ordered Sr0.25Ca0.75Zn (space group #123)
functional: DFT (r2SCAN)
principal component of the electric field gradient at the strontium site: 0.56 ×10²¹ V/m²
quadrupole asymmetry parameter for strontium: 0.00
magnitude of the Sr quadrupole coupling constant: 4.13 MHz
position of the highest-frequency peak in the strontium NQR spectrum: 0.688 MHz
principal component of the electric field gradient at the zinc site: 0.71 ×10²¹ V/m²
quadrupole asymmetry parameter for zinc: 0.64

CaUO2(SeO3)2 (space group #2)
functional: DFT (r2SCAN)
principal component of the electric field gradient at the calcium site: -2.40 ×10²¹ V/m²
quadrupole asymmetry parameter for calcium: 0.94
magnitude of the Ca quadrupole coupling constant: 2.37 MHz
position of the highest-frequency peak in the calcium NQR spectrum: 0.460 MHz
principal component of the electric field gradient at the uranium site: 87.5 ×10²¹ V/m²
quadrupole asymmetry parameter for uranium: 0.17

Ba3BeON2 (space group #123)
functional: DFT (r2SCAN)
principal component of the electric field gradient at the beryllium site: -1.61 ×10²¹ V/m²
quadrupole asymmetry parameter for beryllium: 0.00
magnitude of the Be quadrupole coupling constant: 2.06 MHz
position of the highest-frequency peak in the beryllium NQR spectrum: 1.03 MHz
principal component of the electric field gradient at the oxygen site: -1.94 ×10²¹ V/m²
quadrupole asymmetry parameter for oxygen: 0.00

HfPt7 (space group #139)
functional: DFT (r2SCAN)
principal component of the electric field gradient at the hafnium site: -4.26 ×10²¹ V/m²
quadrupole asymmetry parameter for hafnium: 0.00
magnitude of the Hf quadrupole coupling constant: 347 MHz
position of the highest-frequency peak in the hafnium NQR spectrum: 74.4 MHz

C2PN3Cl4 (space group #63)
functional: r2SCAN+rVV10
principal component of the electric field gradient at the carbon site: -2.53 ×10²¹ V/m²
quadrupole asymmetry parameter for carbon: 0.49
principal component of the electric field gradient at the phosphorus site: 3.73 ×10²¹ V/m²
quadrupole asymmetry parameter for phosphorus: 0.18

Rb3Nb6SBr17 (space group #15)
functional: r2SCAN+rVV10
principal component of the electric field gradient at the sulfur site: -1.12 ×10²¹ V/m²
quadrupole asymmetry parameter for sulfur: 0.00
magnitude of the S quadrupole coupling constant: 1.88 MHz
position of the highest-frequency peak in the sulfur NQR spectrum: 0.939 MHz

YRu2SiC (space group #63)
functional: DFT (r2SCAN)
principal component of the electric field gradient at the silicon site: 1.84 ×10²¹ V/m²
quadrupole asymmetry parameter for silicon: 0.32
principal component of the electric field gradient at the carbon site: -2.86 ×10²¹ V/m²
quadrupole asymmetry parameter for carbon: 0.29

ScTiS (space group P4/nmm)
functional: DFT (r2SCAN)
principal component of the electric field gradient at the scandium site: 0.49 ×10²¹ V/m²
quadrupole asymmetry parameter for scandium: 0.83
magnitude of the Sc quadrupole coupling constant: 2.63 MHz
position of the highest-frequency peak in the scandium NQR spectrum: 0.522 MHz
principal component of the electric field gradient at the titanium site: 0.75 ×10²¹ V/m²
quadrupole asymmetry parameter for titanium: 0.42